Computed values

r²SCAN run on CaCu2F11 (I4/mcm) finished: electron density of states mass = 8.7 m_e, effective density of conduction states at 300 K = 6.4e+20 per cm³, distance to the next conduction band of its spin = 0.16 eV, hole mass = 3.7 m_e, hole density of states mass = 15 m_e, effective density of valence states at 300 K = 1.5e+21 per cm³
r²SCAN+rVV10 run on C10H8N2O4 (C2/c, monoclinic) finished: electron density of states mass = 14 m_e, effective density of conduction states at 300 K = 1.3e+21 per cm³, distance to the next conduction band = 0.00 eV, hole mass = 7.6 m_e, hole density of states mass = 13 m_e, effective density of valence states at 300 K = 1.2e+21 per cm³
r²SCAN run on LiNd2HO3 (Immm) finished: electron density of states mass = 0.86 m_e, effective density of conduction states at 300 K = 2e+19 per cm³, distance to the next conduction band = 0.84 eV, hole mass = 0.94 m_e, hole density of states mass = 2.5 m_e, effective density of valence states at 300 K = 9.8e+19 per cm³
r²SCAN+rVV10 run on Zn2CuCsCl6 (C2/c, monoclinic) finished: electron density of states mass = 0.50 m_e, effective density of conduction states at 300 K = 8.8e+18 per cm³, distance to the next conduction band = 1.08 eV, hole mass = 27 m_e, hole density of states mass = 12 m_e, effective density of valence states at 300 K = 1.1e+21 per cm³
r²SCAN run on LiSr2IO6 (C2/m) finished: electron density of states mass = 0.72 m_e, effective density of conduction states at 300 K = 1.5e+19 per cm³, distance to the next conduction band = 3.02 eV, hole mass = 2.2 m_e, hole density of states mass = 6.5 m_e, effective density of valence states at 300 K = 4.1e+20 per cm³
r²SCAN run on AlRuCoCr (F-43m, cubic) finished: electron density of states mass = 5.6 m_e, effective density of conduction states at 300 K = 3.4e+20 per cm³, distance to the next conduction band of its spin = 0.16 eV, hole mass = 1.2 m_e, hole density of states mass = 2.5 m_e, effective density of valence states at 300 K = 9.9e+19 per cm³
r²SCAN run on AmK2F6 (Immm, orthorhombic) finished: electron density of states mass = 23 m_e, effective density of conduction states at 300 K = 2.7e+21 per cm³, distance to the next conduction band of its spin = 0.44 eV, hole density of states mass = 31 m_e, effective density of valence states at 300 K = 4.3e+21 per cm³, distance to the next valence band of its spin = 0.00 eV
r²SCAN run on PuAuRb2O6 (I4/mmm, tetragonal) finished: electron density of states mass = 9.2 m_e, effective density of conduction states at 300 K = 7e+20 per cm³, distance to the next conduction band of its spin = 0.00 eV, hole mass = 1.2 m_e, hole density of states mass = 3.4 m_e, effective density of valence states at 300 K = 1.6e+20 per cm³
r²SCAN+U+rVV10 run on Mn2CdSrCl8 (P2/m, monoclinic) finished: electron density of states mass = 0.53 m_e, effective density of conduction states at 300 K = 9.8e+18 per cm³, distance to the next conduction band of its spin = 0.38 eV, hole mass = 1.7 m_e, hole density of states mass = 2.7 m_e, effective density of valence states at 300 K = 1.1e+20 per cm³
r²SCAN+U run on UCaO3 (Pmma, orthorhombic) finished: electron density of states mass = 1.0 m_e, effective density of conduction states at 300 K = 2.5e+19 per cm³, distance to the next conduction band of its spin = 0.35 eV, hole mass = 21 m_e, hole density of states mass = 17 m_e, effective density of valence states at 300 K = 1.8e+21 per cm³
r²SCAN run on BaCm2F8 (C2/m, monoclinic) finished: electron density of states mass = 46 m_e, effective density of conduction states at 300 K = 7.8e+21 per cm³, distance to the next conduction band of its spin = 0.00 eV, hole mass = 29 m_e, hole density of states mass = 19 m_e, effective density of valence states at 300 K = 2e+21 per cm³
r²SCAN+rVV10 run on CuBaSbSe3 (P2_1/m, monoclinic) finished: electron density of states mass = 0.68 m_e, effective density of conduction states at 300 K = 1.4e+19 per cm³, distance to the next conduction band = 0.40 eV, hole mass = 1.4 m_e, hole density of states mass = 4.3 m_e, effective density of valence states at 300 K = 2.3e+20 per cm³